Computed values

Compound  Space group  Theory  Remark  Result
Na2Cu7O2(SeO3)4Cl4  P-1  r2SCAN+U  -  unit cell volume (31 atoms) 473.7 Å³
UN2O4Br4  P-1  PET-OMat-S+D3(BJ) (machine-learned potential)  -  unit cell volume (Z = 1) 251.8 Å³
Pb2HfZrO6  P4/mmm, tetragonal  DFT-PBEsol  -  unit cell volume (10 atoms) 140.8 Å³; volume per atom 14.08 Å³
ZrPtSi  Pnma, orthorhombic  DFT-PBEsol  -  unit cell volume 192.8 Å³; number of atoms in the cell 12
ordered CuS0.5Se0.5  R-3m, rhombohedral  DFT-PBEsol  -  unit cell volume (hexagonal axes, 12 atoms) 179.6 Å³
InGe2  I4/mmm  MACE-MPA-0 (machine-learned potential)  doubtful: it relaxed to a cell whose proportions differ from the given one's by over 8%  unit cell volume (6 atoms) 134.2 Å³; volume per atom 22.37 Å³
PrCuGa3  I4mm, tetragonal  DFT-r2SCAN  -  unit cell volume (10 atoms) 185.9 Å³; volume per atom 18.59 Å³
Mo3WSb6  Cm, monoclinic  DFT-PBEsol  -  unit cell volume 413.5 Å³; number of formula units Z 2
LaYS2  R-3m, rhombohedral  DFT-PBE  -  unit cell volume (hexagonal axes, 12 atoms) 278.3 Å³
LiBiPoI2  R3m, rhombohedral  DFT-r2SCAN  -  unit cell volume (hexagonal axes, 15 atoms) 568.4 Å³
Pd2B  C2/m, monoclinic  DFT-r2SCAN  -  unit cell volume (12 atoms) 144.1 Å³
AgHgCl4  P21/c  r2SCAN+rVV10  -  unit cell volume (12 atoms) 304.7 Å³
Rh6SnPb  Cmmm, orthorhombic  DFT-HSE06  -  unit cell volume (16 atoms) 243.9 Å³
LuCd4O(BO3)3  Cm, monoclinic  LAK  -  unit cell volume (36 atoms) 436.0 Å³; volume per atom 12.11 Å³
YAl2Ge2  P-3m1  DFT-r2SCAN  -  unit cell volume 103.3 Å³; number of formula units Z 1
Mg5ZnS2Te4  P3m1, trigonal  DFT-HSE06  -  unit cell volume 348.6 Å³; number of atoms in the cell 12; volume per atom 29.05 Å³
Fe2HfSi  Cmcm  DFT-r2SCAN  -  unit cell volume (16 atoms) 226.1 Å³; volume per atom 14.13 Å³
ordered Zr0.5Hf0.5O2  P4/mmm, tetragonal  PBE+D3(BJ)-ATM  -  unit cell volume 65.70 Å³; number of atoms in the cell 6
TiP-type hafnium monophosphide  -  PET-OMat-S (machine-learned potential)  -  unit cell volume (Z = 4) 144.3 Å³; volume per atom 18.04 Å³
Na2InAlTe4  I-4, tetragonal  DFT-HSE06  -  unit cell volume 583.0 Å³; number of formula units Z 2
V2MoO8  Pmmn  r2SCAN+rVV10  -  unit cell volume (Z = 2) 284.2 Å³
K2CeI4Cl2  C2/m, monoclinic  r2SCAN+rVV10  -  unit cell volume 690.3 Å³; number of formula units Z 2; volume per atom 38.35 Å³
Hf4WSe8Te2  P3m1, trigonal  r2SCAN+rVV10  -  unit cell volume 379.3 Å³; number of formula units Z 1; volume per atom 25.28 Å³
InCl (indium monochloride)  P4/nmm, tetragonal  DFT-r2SCAN  -  unit cell volume (4 atoms) 120.9 Å³; volume per atom 30.22 Å³